Calculated properties

According to r2SCAN with HSE06 band edges, Tm on K's site in K2TiO3 (space group Cmcm) (remark: further charges may be stable; 4f levels left out) has a transition level ε(2+/1+) measured from the VBM of 4.36 eV, a transition level ε(2+/1+) measured down from the CBM of 0.83 eV and a transition level ε(1+/0) measured from the VBM of 4.77 eV. At the HSE level, interstitial H (H(i)) in BaZrO3 (barium zirconate) (space group #140) shows a transition level ε(1+/1−) measured from the VBM of 3.98 eV and a transition level ε(1+/1−) measured down from the CBM of 0.71 eV. According to r2SCAN with HSE06 band edges, a Se antisite on the As site (SeAs) in CuGa2AsSe2 (space group #119) has a transition level ε(1+/0) measured from the VBM of 0.88 eV and a transition level ε(1+/0) measured down from the CBM of 0.01 eV. At the r2SCAN+rVV10 with HSE06 band edges level, substitutional N on the O site (NO) in α-platinum dioxide (space group #186) (Wyckoff position 2b at (1/3, 2/3, 0.39)) shows a transition level ε(1+/0) measured from the VBM of 0.61 eV, a transition level ε(1+/0) measured down from the CBM of 2.43 eV, a transition level ε(0/1−) measured from the VBM of 1.90 eV and a transition level ε(0/1−) measured down from the CBM of 1.15 eV.